{"formula": "Ba₄Sr₅Ca₂", "sg": "No. 12", "xc": "r2SCAN", "mean Bader charge (Ba) [e]": 0.25, "mean Bader charge (Sr) [e]": 0.10, "mean Bader charge (Ca) [e]": -0.75}
{"formula": "LiSr2YTe4", "sg": "P2/m", "xc": "r²SCAN+rVV10", "mean Bader charge (Li) [e]": 0.91, "mean Bader charge (Sr) [e]": 1.46, "mean Bader charge (Y) [e]": 1.89, "mean Bader charge (Te) [e]": -1.43}
{"formula": "Mn₃Rh₄Ge", "sg": "No. 139", "xc": "r2SCAN", "mean Bader charge (Mn) [e]": 0.84, "mean Bader charge (Rh) [e]": -0.72, "mean Bader charge (Ge) [e]": 0.35}
{"formula": "C₁₄H₁₉CrNO₂S₂", "sg": "No. 2", "xc": "r²SCAN+rVV10", "mean Bader charge (N) [e]": -1.24, "mean Bader charge (H) [e]": 0.04, "mean Bader charge (Cr) [e]": 1.26, "mean Bader charge (C) [e]": 0.13, "mean Bader charge (O) [e]": -1.23, "mean Bader charge (S) [e]": -0.10}